We ran MACE-MPA-0 (machine-learned potential) on Pb3PtBa (I4mm) and found that its conventional cell volume (Z = 2) is 310.6 Å³ and its volume per atom is 31.06 Å³. When CaGeTe2 (R-3m) is calculated with r2SCAN+rVV10, the unit-cell volume (hexagonal axes, 12 atoms) is 353.4 Å³. We ran rev-vdW-DF2 on A15 V3Ge (Pm-3n) and found that its unit-cell volume (8 atoms) is 107.4 Å³. We ran vdW-DF-C09 on AlGa3Ir4 (P4/mmm) and found that its volume of the unit cell is 111.5 Å³, its number of formula units Z is 1 and its volume per atom is 13.94 Å³. We ran DFT (PBEsol) on Co2YB2 (I4/mmm) and found that its cell volume (10 atoms) is 114.4 Å³. We ran DFT (r2SCAN) on ThAuIn (F-43m) and found that its unit cell volume is 327.7 Å³ and its number of formula units Z is 4. We ran hybrid DFT (HSE06) on Mo2SiO8 (P2/c) and found that its unit cell volume is 230.1 Å³ and its number of formula units Z is 2. When Y5Mo2O12 (C2/m) is calculated with DFT (r2SCAN), the cell volume (38 atoms) is 501.0 Å³ and the volume per atom is 13.18 Å³.